First-principles data

1. SnNb3S7Se in #156: r2SCAN+D3(BJ) conventional cell volume 247.3 Å³, number of atoms in the cell 12
2. Ge3S5 in #54: r2SCAN+rVV10 cell volume 843.5 Å³, number of atoms in the cell 32, volume per atom 26.36 Å³
3. Ta2Ga2C in P-3m1: DFT-r2SCAN cell volume (Z = 1) 74.10 Å³
4. La3LiSiS7 in #173: DFT-r2SCAN volume of the unit cell 540.5 Å³, number of atoms in the cell 24